First-principles data

Task: estimate the r2SCAN meta-GGA result for La2YAg5 (I4/mmm).
Answer: dNN(Ag–Ag) 3.01 Å, first-neighbor distance r(Y–Ag) 3.01 Å and first-neighbor distance r(La–Ag) 3.11 Å

Q: What does r2SCAN+rVV10 give for Sr4SbAsO (I4mm, No. 107)?
A: The cell volume per atom is 28.9 Å3/atom.

Task: estimate the r2SCAN with HSE06 band edges result for a LuSi/Si(111) Schottky junction, with segregated Ca (remark: this method failed its lab check).
Answer: n-type Schottky barrier 0.47 eV and p-type Schottky barrier 0.65 eV

Q: What does DFT-LDA give for the Mg2Zn3SSe4(100) surface (Imm2, No. 44) (8.0 Å film)?
A: The surface electron affinity (EA) is 3.82 eV.